Simulation summary

[r²SCAN] monoclinic Cu5In in #12: Cu 3d projected DOS at the Fermi level (states/eV per Cu atom) = 0.094, In 5s projected DOS at the Fermi level (states/eV per In atom) = 0.097, In 5p projected DOS at the Fermi level (states/eV per In atom) = 0.45
[r²SCAN] SrRhPdGa2 in P4/nmm: Sr 4d projected DOS at the Fermi level (states/eV per Sr atom) = 0.36, Rh 4d projected DOS at the Fermi level (states/eV per Rh atom) = 0.48, Pd 4d projected DOS at the Fermi level (states/eV per Pd atom) = 0.29, Ga 4s projected DOS at the Fermi level (states/eV per Ga atom) = 0.064, Ga 4p projected DOS at the Fermi level (states/eV per Ga atom) = 0.51
[r²SCAN] monoclinic Pd5Pt2 in #12: Pd 4d projected DOS at the Fermi level (states/eV per Pd atom) = 1.29, Pt 5d projected DOS at the Fermi level (states/eV per Pt atom) = 1.46
[r²SCAN] orthorhombic Pd8AlSb2 in #71: Pd 4d projected DOS at the Fermi level (states/eV per Pd atom) = 0.21, Al 3p projected DOS at the Fermi level (states/eV per Al atom) = 0.29, Sb 5s projected DOS at the Fermi level (states/eV per Sb atom) = 0.058, Sb 5p projected DOS at the Fermi level (states/eV per Sb atom) = 0.39
[r²SCAN] rhombohedral ScNb3Fe8 in #160: Sc 3d projected DOS at the Fermi level (states/eV per Sc atom) = 0.32, Nb 4d projected DOS at the Fermi level (states/eV per Nb atom) = 1.32, Fe 3d projected DOS at the Fermi level (states/eV per Fe atom) = 0.52
[r²SCAN] rhombohedral Mg2Ni3P in #166: Ni 3d projected DOS at the Fermi level (states/eV per Ni atom) = 0.54, P 3p projected DOS at the Fermi level (states/eV per P atom) = 0.34
[r2SCAN+rVV10] monoclinic Ca5Ag2Bi5 in #12: Ca 3d projected DOS at the Fermi level (states/eV per Ca atom) = 0.21, Ag 4d projected DOS at the Fermi level (states/eV per Ag atom) = 0.039, Bi 6s projected DOS at the Fermi level (states/eV per Bi atom) = 0.010, Bi 6p projected DOS at the Fermi level (states/eV per Bi atom) = 0.37
[r²SCAN] TiPtZn in P-62m: Ti 3d projected DOS at the Fermi level (states/eV per Ti atom) = 1.05, Pt 5d projected DOS at the Fermi level (states/eV per Pt atom) = 0.14, Zn 3d projected DOS at the Fermi level (states/eV per Zn atom) = 0.010
[r²SCAN] La2Ni5Si3 in Ibam: La 5d projected DOS at the Fermi level (states/eV per La atom) = 0.66, La 4f projected DOS at the Fermi level (states/eV per La atom) = 0.074, Ni 3d projected DOS at the Fermi level (states/eV per Ni atom) = 0.66, Si 3p projected DOS at the Fermi level (states/eV per Si atom) = 0.52
[r²SCAN] TiZnSb in P4/nmm: Ti 3d projected DOS at the Fermi level (states/eV per Ti atom) = 0.98, Zn 3d projected DOS at the Fermi level (states/eV per Zn atom) = 0.007, Sb 5s projected DOS at the Fermi level (states/eV per Sb atom) = 0.006, Sb 5p projected DOS at the Fermi level (states/eV per Sb atom) = 0.086
[r²SCAN] monoclinic Sr2Ga2Sn3 in #12: Sr 4d projected DOS at the Fermi level (states/eV per Sr atom) = 0.29, Ga 4s projected DOS at the Fermi level (states/eV per Ga atom) = 0.044, Ga 4p projected DOS at the Fermi level (states/eV per Ga atom) = 0.20, Sn 5s projected DOS at the Fermi level (states/eV per Sn atom) = 0.049, Sn 5p projected DOS at the Fermi level (states/eV per Sn atom) = 0.30
[r²SCAN] monoclinic CuMn10N8 in #12: Cu 3d projected DOS at the Fermi level (states/eV per Cu atom) = 0.098, Mn 3d projected DOS at the Fermi level (states/eV per Mn atom) = 0.29, N 2p projected DOS at the Fermi level (states/eV per N atom) = 0.12
[r²SCAN] tetragonal Lu2MgGe2 in #127: Lu 5d projected DOS at the Fermi level (states/eV per Lu atom) = 0.40, Lu 4f projected DOS at the Fermi level (states/eV per Lu atom) = 0.001, Ge 4s projected DOS at the Fermi level (states/eV per Ge atom) = 0.004, Ge 4p projected DOS at the Fermi level (states/eV per Ge atom) = 0.13
[r²SCAN] Zr2AlSn3 in Amm2: Zr 4d projected DOS at the Fermi level (states/eV per Zr atom) = 0.59, Al 3p projected DOS at the Fermi level (states/eV per Al atom) = 0.15, Sn 5s projected DOS at the Fermi level (states/eV per Sn atom) = 0.013, Sn 5p projected DOS at the Fermi level (states/eV per Sn atom) = 0.10
[r²SCAN] Sr2Ni16Al in R3m: Sr 4d projected DOS at the Fermi level (states/eV per Sr atom) = 0.19, Ni 3d projected DOS at the Fermi level (states/eV per Ni atom) = 1.03, Al 3p projected DOS at the Fermi level (states/eV per Al atom) = 0.18
[r²SCAN] tetragonal Y5PdCu4 in #123: Y 4d projected DOS at the Fermi level (states/eV per Y atom) = 0.76, Pd 4d projected DOS at the Fermi level (states/eV per Pd atom) = 0.20, Cu 3d projected DOS at the Fermi level (states/eV per Cu atom) = 0.10
[r2SCAN+rVV10] monoclinic Ba2In2Bi2P in #12: Ba 5d projected DOS at the Fermi level (states/eV per Ba atom) = 0.13, In 5s projected DOS at the Fermi level (states/eV per In atom) = 0.071, In 5p projected DOS at the Fermi level (states/eV per In atom) = 0.22, Bi 6s projected DOS at the Fermi level (states/eV per Bi atom) = 0.035, Bi 6p projected DOS at the Fermi level (states/eV per Bi atom) = 0.38, P 3p projected DOS at the Fermi level (states/eV per P atom) = 0.099
[r²SCAN] rhombohedral BaMg2Au2Ga2 in #166: Ba 5d projected DOS at the Fermi level (states/eV per Ba atom) = 0.80, Au 5d projected DOS at the Fermi level (states/eV per Au atom) = 0.081, Ga 4s projected DOS at the Fermi level (states/eV per Ga atom) = 0.040, Ga 4p projected DOS at the Fermi level (states/eV per Ga atom) = 1.01
[r²SCAN] monoclinic Ca4RhIr in #15: Ca 3d projected DOS at the Fermi level (states/eV per Ca atom) = 0.24, Rh 4d projected DOS at the Fermi level (states/eV per Rh atom) = 0.25, Ir 5d projected DOS at the Fermi level (states/eV per Ir atom) = 0.19
[r²SCAN] orthorhombic TmRh4Ge2 in #62: Tm 5d projected DOS at the Fermi level (states/eV per Tm atom) = 0.20, Rh 4d projected DOS at the Fermi level (states/eV per Rh atom) = 0.47, Ge 4s projected DOS at the Fermi level (states/eV per Ge atom) = 0.019, Ge 4p projected DOS at the Fermi level (states/eV per Ge atom) = 0.15
[r²SCAN] cubic MgZn4Ga in #216: Zn 3d projected DOS at the Fermi level (states/eV per Zn atom) = 0.008, Ga 4s projected DOS at the Fermi level (states/eV per Ga atom) = 0.11, Ga 4p projected DOS at the Fermi level (states/eV per Ga atom) = 0.30
[r²SCAN] Bi5Ga2O12 in C2/m: Bi 6s projected DOS at the Fermi level (states/eV per Bi atom) = 0.25, Bi 6p projected DOS at the Fermi level (states/eV per Bi atom) = 0.036, Ga 4s projected DOS at the Fermi level (states/eV per Ga atom) = 0.001, Ga 4p projected DOS at the Fermi level (states/eV per Ga atom) = 0.006, O 2p projected DOS at the Fermi level (states/eV per O atom) = 0.39
[r²SCAN] trigonal Pt2AuZn7 in #156: Pt 5d projected DOS at the Fermi level (states/eV per Pt atom) = 0.17, Au 5d projected DOS at the Fermi level (states/eV per Au atom) = 0.053, Zn 3d projected DOS at the Fermi level (states/eV per Zn atom) = 0.007
[r²SCAN] BaInGe2 in Pnma: Ba 5d projected DOS at the Fermi level (states/eV per Ba atom) = 0.45, In 5s projected DOS at the Fermi level (states/eV per In atom) = 0.082, In 5p projected DOS at the Fermi level (states/eV per In atom) = 0.25, Ge 4s projected DOS at the Fermi level (states/eV per Ge atom) = 0.023, Ge 4p projected DOS at the Fermi level (states/eV per Ge atom) = 0.39